{"compound": "Zr2VTe4", "space_group": "P-1", "method": "DFT-PBEsol", "density of states within about 0.4 eV of the Fermi energy [states/eV per atom]": 0.556, "largest local spin magnetic moment μ_spin [Bohr magnetons]": 1.952}
{"compound": "BaNiTeO6", "space_group": "P312", "system": "600 K", "method": "r²SCAN+U", "lattice thermal conductivity along the a axis within a single 100 nm grain [W m⁻¹ K⁻¹]": 4.4, "b-axis κ_ph within one 100 nm crystallite [W m⁻¹ K⁻¹]": 4.4, "lattice thermal conductivity along the c axis within a single 100 nm grain [W m⁻¹ K⁻¹]": 1.9}
{"compound": "KMg2MoF8", "space_group": "C2/m", "method": "DFT-HSE06", "maximum magnitude of the atomic-sphere moment μ(Mo) [Bohr magnetons]": 1.75}
{"compound": "La15GdO24", "space_group": "C2", "method": "DFT-r2SCAN", "electron effective mass at 9° from the a axis [mₑ]": 0.75, "electron effective mass perpendicular to that direction [mₑ]": 0.73}
{"compound": "Cs2Pr2ThTe6", "space_group": "C2/m", "method": "r²SCAN+rVV10", "m_e* along b [mₑ]": 0.49, "electron effective mass at 5° from the a axis [mₑ]": 0.60, "conduction-band effective mass at 5° from the normal to the (001) plane [mₑ]": 1.2}
{"compound": "B5AlP4As2", "space_group": "P3m1", "method": "DFT-r2SCAN", "theoretical energy gap [eV]": 0.00}
{"compound": "TaCoRhPd", "space_group": "Pmmm", "method": "DFT-r2SCAN", "largest on-site spin moment (sphere-integrated) [Bohr magnetons]": 1.53}
{"compound": "ordered Fe2As0.5P0.5", "space_group": "Imma", "method": "DFT-r2SCAN", "remark": "not the ground state; without LO-TO splitting", "highest Γ-point phonon frequency [cm⁻¹]": 397}
{"compound": "Sr2Ag4Ga3Al", "space_group": "P-4m2", "method": "DFT-r2SCAN", "reflectance at 450 nm [%]": 65, "reflectance at 550 nm [%]": 73, "reflectance at 633 nm [%]": 75, "reflectance at 650 nm [%]": 75}
{"compound": "K5H4F", "space_group": "C2/m", "method": "DFT-HSE06", "theoretical lowest direct bandgap [eV]": 4.891}
{"compound": "ZrSe2", "space_group": "R3m", "system": "at the lattice parameters of MoSe2", "method": "vdW-DF2", "softest optical mode frequency at q = 0 (negative if unstable) [cm⁻¹]": 78.94}
{"compound": "InSiO3(10-10)", "space_group": "P-31m", "system": "terminated by 2 O, with Si beneath, from the bulk band edges", "method": "DFT-HSE06", "surface EA [eV]": 3.93}
{"compound": "Ba2PdPt4Sb3", "space_group": "P-4m2", "method": "DFT-r2SCAN", "theoretical energy gap including spin-orbit interaction [eV]": 0.00}
{"compound": "TiTa2O7", "space_group": "C2/c", "method": "r²SCAN+rVV10", "ΔH_f [eV per atom]": -3.19}
{"compound": "Ge", "space_group": "C2/m", "experiment": "Ge (diamond, Fd-3m): thermal conductivity = 0.6 W/(cm K)", "method": "DFT-r2SCAN", "softest optical mode frequency at q = 0 (negative if unstable) [cm⁻¹]": 58.31, "κ_l,avg (300 K) [W m⁻¹ K⁻¹]": 23.36, "average lattice thermal conductivity of the isotopically pure crystal at 300 K [W m⁻¹ K⁻¹]": 25.47}
{"compound": "AlN", "space_group": "F-43m", "experiment": "electronic permittivity = 4.2 (zinc blende); AlN (P63mc): refractive index = 2.15 (infrared)", "method": "DFT-r2SCAN", "orientationally averaged electronic relative permittivity ε_r,∞": 4.256, "n_∞ (orientational average)": 2.063, "n_e − n_o": 0.000}
{"compound": "In3SeF7", "space_group": "P3m1", "method": "r²SCAN+rVV10 and r²SCAN", "stiffness matrix element C11 [GPa]": 75.9, "stiffness matrix element C12 [GPa]": 26.0, "stiffness matrix element C13 [GPa]": 2.8, "stiffness matrix element C33 [GPa]": 11.9, "stiffness matrix element C44 [GPa]": 0.9, "stiffness matrix element C14 [GPa]": -0.3}
{"compound": "Y3BiSe2", "space_group": "P-3m1", "method": "DFT-HSE06", "theoretical energy gap including spin-orbit interaction [eV]": 0.00}
{"compound": "EuSn3I8", "space_group": "R-3m", "method": "r²SCAN+U", "average spin moment m_s per Eu site including the moments it induces [Bohr magnetons]": 6.96}
{"compound": "Bi2S3", "space_group": "R-3m", "experiment": "Bi2S3 (Pnma): bulk modulus = 36.6 GPa", "method": "r²SCAN+rVV10", "pressure derivative of the band gap [meV/GPa]": -141, "theoretical ∂E_g/∂(ln V) [eV]": 4.38, "theoretical a_V (lowest direct gap) [eV]": 4.38, "bulk modulus B [GPa]": 31.1}
{"compound": "CrNb3(PO4)6", "space_group": "R3", "method": "DFT-HSE06", "maximum magnitude of the atomic-sphere moment μ(Cr) [Bohr magnetons]": 2.45}
{"compound": "Hf3RuAl3Ge2", "space_group": "P-62m", "method": "DFT-r2SCAN", "imaginary dielectric function ε_2 (interband only) at 3 eV": 21, "imaginary dielectric function ε_2 (interband only) at 5 eV": 12}
{"compound": "CdSiF6", "space_group": "R-3", "method": "DFT-r2SCAN", "ΔH_f [eV per atom]": -3.09}
{"compound": "In9Ga2Bi", "space_group": "P4/mmm", "method": "DFT-r2SCAN", "CIELAB lightness": 95, "CIELAB a*": 0.00, "b*": 0.00, "CIELAB chroma": 0.00}